Calculated properties

Be$_{2}$SiO$_{4}$ (space group I$\bar{4}$2d, #122) was studied in HSEsol, where its magnetic moment per formula unit equals 0.00 μB.

Ba2HoSbO6 (space group Fm-3m) was studied in PBE0-1/3 (remark: not the ground state), where its magnetic moment per formula unit equals 4.0 μB.

Li$_{2}$RuZn$_{3}$ (space group P$\bar{3}$m1, #164) was studied in r²SCAN, where its magnetic moment per formula unit equals 0.00 μB.

Pb$_{2}$VO$_{4}$ (space group I4/mmm, #139) was studied in HSE06 (remark: other calculations of this phase find no net moment), where its magnetic moment per formula unit equals 1.00 μB.

Cr$_{3}$O$_{4}$ (space group I4$_{1}$/amd, #141) was studied in r2SCANh (remark: the magnetic order is undecided), where its magnetic moment per formula unit equals 0.00 μB.

Within AM05, MnRh$_{3}$Ga$_{2}$ (space group P2/m, #10) (remark: another spin order may be lower) is found to have a magnetic moment per formula unit of 4.42 μB.

Within r²SCAN, Li2Cu2O3 (space group P21/m) is found to have a magnetic moment per formula unit of 0.00 μB.

Within PBE, MnFeNi$_{2}$ (space group I$\bar{4}$m2, #119) (remark: not the ground state) is found to have a magnetic moment per formula unit of 7.03 μB.